Simulation summary

## NiPd₂GaTe₂ (P6₃/mmc), (0001) face, non-spin-polarized
DFT (r2SCAN) results
vacuum work function: 4.57 eV